Computed values

r2SCAN+U run on Ca2MnO7P (space group Cm) finished: distance to the next valence band of its spin = 0.08 eV
r2SCAN+rVV10 run on AlLi2Te4Tl (space group I-4) finished: electron mass (in the ab plane) = 0.49 m_e, electron mass (along c) = 0.50 m_e
r2SCAN with HSE06 band edges run on GaS5ScSr2 (space group Cmc2_1), Ga-on-Sc antisite defect, in the growth that favours it most finished: formation energy with Fermi level at valence band top (charge +2) = 0.20 eV, formation energy with Fermi level at valence band top (charge +1) = 0.40 eV, formation energy with Fermi level at valence band top (charge 0) = 0.86 eV, formation energy with Fermi level at valence band top (charge -1) = 3.42 eV, formation energy with Fermi level at valence band top (charge -2) = 6.22 eV
DFT-r2SCAN run on Ni4UZn (space group F-43m), +2.4% biaxial strain in the (001) plane, other dimensions held finished: reflectance at 589 nm = 59.62 %, refractive index at 589 nm = 3.557, extinction coefficient at 589 nm = 3.804, refractive index at 193 nm = 1.314, extinction coefficient at 193 nm = 2.461
DFT-r2SCAN run on Ca2ZnAl3 (space group Cm), (010) surface, ending in Ca2ZnAl3 over Ca2ZnAl3 finished: work function = 3.70 eV
DFT-r2SCAN run on V4Ni5Rh4 (space group I4/m) finished: reflectance (450 nm) = 69 %, reflectance (550 nm) = 68 %, reflectance (633 nm) = 66 %, reflectance (650 nm) = 66 %
evGW@r2SCAN run on Ag2BiBr3Cl3Na (space group P1) finished: computed band gap = 4.82 eV
r2SCAN+rVV10 with HSE06 band edges run on KMgF3(110) with a Mg(0001) overlayer finished: electron barrier = 2.38 eV
DFT-r2SCAN run on Ba2O8Si3 (space group P2_1/c) (remark: without LO-TO splitting) finished: highest zone-center phonon = 1163 cm⁻¹
r2SCAN+U run on HLiMnO5S (space group P2_1/c), at 300 K finished: lattice thermal conductivity (a) = 2.0 W/(m K), lattice thermal conductivity (b) = 3.3 W/(m K), lattice thermal conductivity (c) = 3.0 W/(m K)
HSE06+SOC run on N3TaZn2 (space group Cmc2_1), electrons in the conduction band finished: Seebeck coefficient at 600 K (doping 1e+18 per cm³) = -575 μV/K, Seebeck coefficient at 600 K (doping 1e+19 per cm³) = -378 μV/K, Seebeck coefficient at 600 K (doping 1e+20 per cm³) = -196 μV/K, Seebeck coefficient at 600 K (doping 1e+21 per cm³) = -90 μV/K
r2SCAN+U run on Ba2MnSi2O7 (space group P42/mnm) finished: electrons per atom (filled shells, Ba 5p) = 5.9, band centre from the valence band top (filled shells, Ba 5p) = -11.24 eV, electrons per atom (filled shells, Mn 3d) = 5.2, band centre from the valence band top (filled shells, Mn 3d) = -1.86 eV, electrons per atom (filled shells, Si 3p) = 0.9, band centre from the valence band top (filled shells, Si 3p) = -4.67 eV
DFT-r2SCAN run on AsFe2S3 (space group Pm) finished: mean Bader basin volume (Fe) = 9.5 Å³, mean Bader basin volume (As) = 16.6 Å³, mean Bader basin volume (S) = 16.6 Å³
DFT-r2SCAN run on VNi3Ir (space group Cm) finished: log moment slope with log volume = 3.55, hydrostatic bulk modulus = 247 GPa
r2SCAN+rVV10 shifted to the HSE06 gap run on BeSnF4 (space group P21/m) finished: onset of direct absorption at 1 per μm = 6.00 eV, computed onset above band gap = 0.36 eV, onset of direct absorption at 10 per μm = 6.06 eV, direct absorption at 589 nm = 0.00 per μm, efficiency of an ideal solar cell 0.5 μm thick by direct absorption = 0.0 %
GW (G0W0 from r2SCAN) run on AgAuS (space group P21/m), neutral S vacancy, 36-atom cell finished: computed widest gap near the Fermi level = 1.001 eV, computed gap between filled and empty levels = 1.001 eV
DFT-HSE06 run on FeLiNbSn (space group F-43m), +0.5% biaxial strain in the (001) plane finished: density = 8.083 g/cm³, mean distance to the nearest neighbour = 2.636 Å, shortest distance from Nb to its first shell of neighbours = 2.636 Å, longest distance from Nb to its first shell of neighbours = 2.636 Å, strain normal to the (001) plane = -0.374 %
DFT-PBEsol run on ordered Mg0.25Zn0.75Te (space group P-43m), +3% biaxial strain in the (110) plane, other dimensions held finished: lowest optical phonon at the zone centre (negative if imaginary) = 55.91 cm⁻¹
DFT-r2SCAN run on CsHTe (space group P2_1/m), at 1 GPa finished: computed smallest direct gap = 2.002 eV
DFT-r2SCAN run on ordered Hf2CoAs0.5P0.5 (space group Pm) finished: resistivity times mean free path along worst axis = 24.4 ×10⁻¹⁶ Ω m²
a fit to the RPA's screening (on r2SCAN's bands) run on cinnabar-type HgSe finished: inverse range of the screening = 1.22 Å⁻¹
DFT-r2SCAN run on N7P3Sr3 (space group P2/c), at 300 K finished: median speed (heat carriers along the best direction) = 2.4 km/s, median lifetime (heat carriers along the best direction) = 8.2 ps
MACE-MPA-0+D3(BJ) (machine-learned potential) run on In2TeSe (space group Cm) (remark: doubtful: it relaxed to a cell whose proportions differ from the given one's by over 8%) finished: lowest optical phonon at the zone centre (negative if imaginary) = 54.37 cm⁻¹
DFT-r2SCAN run on Al9Ba2Ir3 (space group Cmcm) finished: unscreened plasma energy of free electrons = 3.05 eV, least unscreened plasma energy over polarisations = 1.21 eV, lowest plasmon = 13.95 eV, sunlight absorbed by an opaque piece = 51 %, daylight through a 10 nm film = 24 %, width of hyperbolic range = 0.02 eV